DFT results

La4Mg3In (R-3m) was studied in r2SCAN+rVV10, where its cell volume V (hexagonal axes, Z = 3) equals 738.5 Å³ and its volume per atom equals 30.77 Å³.
Ti4InAlC2 (P-6m2) was studied in r2SCAN, where its unit cell volume equals 116.1 Å³ and its number of formula units Z equals 1.
Within PET-OMat-S (machine-learned potential), LaPbBi2 (P4/mmm) is found to have a unit cell volume (4 atoms) of 125.9 Å³.
Within PBE, KCu2NbS4 (Ama2) is found to have a unit cell volume of 784.6 Å³ and a number of formula units Z of 4.
Mg5ZnO6 (C2/m) was studied in PBEsol, where its unit-cell volume (24 atoms) equals 225.6 Å³ and its volume per atom equals 9.399 Å³.
Within LDA, SrNiAgZn2 (Cmcm) is found to have a unit cell volume (20 atoms) of 363.3 Å³.
ordered Cd0.75Zn0.25Te (P3m1) was studied in PBEsol, where its volume of the conventional unit cell equals 258.5 Å³, its number of atoms in the cell equals 8 and its volume per atom equals 32.32 Å³.
ZrSiSb (P4/nmm) was studied in PBE, where its volume of the conventional unit cell equals 122.9 Å³, its number of formula units Z equals 2 and its volume per atom equals 20.49 Å³.
Ag16ScGa7B8S32 (I-4) was studied in r2SCANh, where its conventional cell volume (128 atoms) equals 2420 Å³ and its volume per atom equals 18.91 Å³.
Within PBE, TiNbAl4 (Amm2) is found to have a conventional cell volume (Z = 2) of 196.6 Å³.
Within MACE-MPA-0 (machine-learned potential), VWO5 (Pmn21) is found to have a cell volume V (Z = 2) of 189.3 Å³.
Within MACE-MPA-0 (machine-learned potential), Li3VO4 (I-42m) is found to have a unit-cell volume (Z = 2) of 179.1 Å³.
Within r2SCAN0, CsSCN (Pnma) is found to have a unit cell volume of 425.3 Å³ and a number of atoms in the cell of 16.
Fe2Ga (Cmmm) was studied in PET-OMat-S (machine-learned potential), where its unit-cell volume equals 75.95 Å³ and its number of formula units Z equals 2.
Within HSE06+D3, InSnI3 (R-3) is found to have a volume of the unit cell (hexagonal axes) of 1264 Å³ and a number of formula units Z of 6.
Within r2SCAN, ZnSnO3 (Amm2) is found to have a volume of the conventional unit cell of 165.0 Å³, a number of formula units Z of 2 and a volume per atom of 16.50 Å³.
Within r2SCAN, Co3MnS8 (R-3) is found to have a cell volume V (hexagonal axes, Z = 3) of 546.8 Å³.
Within LAK, Li5SiP3 (Imm2) is found to have a cell volume V of 286.9 Å³ and a number of atoms in the cell of 18.
Within r2SCAN+rVV10, CaGa2S4 (R-3m) is found to have a unit-cell volume (hexagonal axes, 21 atoms) of 468.9 Å³ and a volume per atom of 22.33 Å³.
SnSiO4 (Cmmm) was studied in vdW-DF, where its cell volume V (12 atoms) equals 127.3 Å³.
Within PBE+D3(BJ), Hf2SeS3 (Cm) is found to have a unit cell volume of 267.3 Å³ and a number of formula units Z of 2.
Ga5N3O3 (Pmm2) was studied in HSE06, where its volume of the unit cell (11 atoms) equals 136.4 Å³.
Hf3Pt2NiAl3 (P-62m) was studied in PET-OMat-S (machine-learned potential), where its conventional cell volume equals 152.8 Å³ and its number of formula units Z equals 1.
Within MACE-MPA-0 (machine-learned potential), Rh2PtNiAl4 (R-3m) is found to have a cell volume V (hexagonal axes) of 323.9 Å³, a number of atoms in the cell of 24 and a volume per atom of 13.50 Å³.
Within r2SCAN+rVV10, Pd2Cd3 (P4_132) is found to have a volume of the unit cell (Z = 4) of 354.6 Å³ and a volume per atom of 17.73 Å³.
Sr2CuI6 (C2/m) was studied in r2SCAN+rVV10, where its unit-cell volume equals 640.6 Å³ and its number of atoms in the cell equals 18.
wurtzite MgTe (P6_3mc) was studied in PET-MAD-S 1.6 (machine-learned potential), where its volume of the conventional unit cell (Z = 2) equals 135.3 Å³.
Ba2B6O9(OH)4 (P2_1) was studied in revPBE+D3, where its volume of the conventional unit cell equals 502.0 Å³ and its number of atoms in the cell equals 50.
SrMnO3 (Pm-3m) was studied in PET-OMat-S (machine-learned potential), where its unit cell volume equals 58.31 Å³ and its number of formula units Z equals 1.
MoSSe (P3m1) was studied in optB88-vdW, where its unit-cell volume (Z = 1) equals 59.46 Å³ and its volume per atom equals 19.82 Å³.
Within r2SCAN, Ba2Mn2GeAs3 (Pm) is found to have a cell volume of 407.0 Å³ and a number of atoms in the cell of 16.
Within r2SCAN-L, IrGe (Pnma) is found to have a cell volume V (8 atoms) of 128.1 Å³.